Simulation summary

HSE06 gives BaN2RaZn (space group P4/mmm) (carriers: both) a HSE06 electron effective mass along the lightest direction of 0.38 m₀, a HSE06 conduction-band effective mass in the heavy-mass direction of 1.09 m₀, an electron density-of-states effective mass (HSE06) of 0.80 m₀, an assured electron density-of-states effective mass (HSE06) of 0.80 m₀, an electron complexity factor (HSE06) of 1.3 and an assured electron complexity factor (HSE06) of 1.3.